DFT results

YZr3N4 in No. 221 was studied in DFT (r2SCAN), where its net magnetic moment equals 0.00 μB/formula unit.
Within r2SCAN+rVV10, CaY2Te4 in No. 10 is found to have a net magnetic moment of 0.00 μB/formula unit.